Simulation summary

Calculations on Cu2 Hg1 S3 Sn1 Te1 in Cm with HSE06 yield a volume per atom of 23.6 A^3/atom.
Calculations on Cd4 Sb2 Se1 in I4/mmm with PBEsol yield a volume per atom of 28.4 A^3/atom.